DFT results

HSE06, on the structure from HSEsol run on K3V4O10(BO3) [P3] finished: optical dielectric constant ε∞ calculated with HSE06 = 3.46